Simulation summary

Within r²SCAN, Rh7Ga (Fm-3m) is found to have an electron-phonon interaction constant lambda of 0.390 and an electronic mean free path at room temperature of 6.470 nm. Holes in the valence band of Ga2Se2Te (Cc) was studied in HSE06 + spin-orbit coupling, where its maximum PF/τ at room temperature equals 4.0 ×10¹⁰ W/(m K² s), its maximum PF/τ at 600 K equals 12 ×10¹⁰ W/(m K² s) and its maximum PF/τ at 900 K equals 22 ×10¹⁰ W/(m K² s). Mn2ZrSnO6 (R3) was studied in r²SCAN+U, where its Curie temp. equals 42 K, its mean-field estimate of the ordering temperature equals 63 K, its TCW equals -93 K and its magnon band width equals 7.4 meV. Bi3SbTi2 (Fmm2) was studied in r²SCAN, where its N(EF) with SOC equals 0.33 per eV per atom. Within r²SCAN, CaRhSi2 (Cmcm) is found to have a ⟨V_Bader⟩(Ca) of 13.2 Å3, a ⟨V_Bader⟩(Rh) of 22.6 Å3 and a ⟨V_Bader⟩(Si) of 18.4 Å3. F at the Te position (F_Te) in wurtzite CdTe (P63mc) (in the growth that favours it most) was studied in r²SCAN+rVV10 with HSE06 band edges, where its E_f(q = +1, EF = E_VBM) equals 0.58 eV, its E_f(q = 0, EF = E_VBM) equals 2.07 eV and its E_f(q = -1, EF = E_VBM) equals 2.88 eV. Within r²SCAN + spin-orbit coupling, holes in Al2GeTe (I-42d) is found to have a thermopower at 900 K for a doping level of 1e+18 cm⁻³ of 660 μV/K, a thermopower at 900 K for a doping level of 1e+19 cm⁻³ of 468 μV/K, a thermopower at 900 K for a doping level of 1e+20 cm⁻³ of 280 μV/K and a thermopower at 900 K for a doping level of 1e+21 cm⁻³ of 122 μV/K. ZrMnRhGe (F-43m) was studied in BEEF-vdW, where its polycrystalline longitudinal elastic wave velocity vl equals 5.590 km s⁻¹, its speed of sound (shear waves, polycrystal) equals 2.908 km s⁻¹ and its elastic-constant Debye temperature TD equals 392.8 K. Within r²SCAN, AuHf2Pt2 (P4/mbm) is found to have a Hf 5d contribution to N(EF) in states per eV per Hf atom of 0.81, a Pt 5d contribution to N(EF) in states per eV per Pt atom of 0.17 and an Au 5d contribution to N(EF) in states per eV per Au atom of 0.13. Within r²SCAN, AgGeO6Te (C2/c) (at 300 K) is found to have a cutoff frequency for 50% of the phonon heat transport of 65 cm-1 and a cutoff frequency for 90% of the phonon heat transport of 181 cm-1. ZrRhGa (P63/mmc) was studied in r²SCAN, where its imaginary part of the interband dielectric function at 0.5 eV equals 75, its imaginary part of the interband dielectric function at 0.75 eV equals 61, its imaginary part of the interband dielectric function at 1 eV equals 33, its imaginary part of the interband dielectric function at 1.25 eV equals 24, its imaginary part of the interband dielectric function at 1.5 eV equals 20 and its imaginary part of the interband dielectric function at 2 eV equals 16. Within HSE06 + spin-orbit coupling, zincblende CdO is found to have an intrinsic σ/τ at 600 K of 0.00060 ×10¹⁸ per Ω m s and an intrinsic σ/τ at 900 K of 0.026 ×10¹⁸ per Ω m s.